Calculated properties

When TlFeS2 (C2/m) is calculated with PBE, the volume of the unit cell is 397.3 Å³, the number of formula units Z is 4 and the volume per atom is 24.83 Å³.